Calculated properties

Crystal  Symmetry  Theory  Result
BaSrZrO4  I4mm  r²SCAN  effective mass of electrons in the (001) plane 0.38 m0
AlRh2V  I4/mmm, tetragonal  r²SCAN  orbital-resolved DOS at E_F for Rh 4d (eV⁻¹ per Rh atom) 0.31; orbital-resolved DOS at E_F for V 3d (eV⁻¹ per V atom) 0.89; orbital-resolved DOS at E_F for Al 3p (eV⁻¹ per Al atom) 0.18
CaCl6MoTl  P-31c, trigonal  HSE06  maximum absolute local magnetic moment on Mo (atomic-sphere integration) 2.12 μ_B
AgAs2Pd5  Immm, orthorhombic  r²SCAN  ρλ figure of merit along the worst transport axis 18.6 ×10⁻¹⁶ Ω m²